## FeNi5 [Cmmm]
phonons alone in PBEsol, with the spins held in order, at 300 K results
phonon-limited electrical resistivity at 300 K: 2.00 uOhm cm
electron mean free path due to electron-phonon scattering at 300 K: 69.7 nm